DFT results

compound; space group; functional; result
Sn₃GeS₈; I4̄2m; PBE+D3(BJ); "unit-cell volume 590.6 Å³; number of formula units Z 2"
CuNb₃O₈; P2₁/c; PBE0; unit-cell volume (48 atoms) 564.0 Å³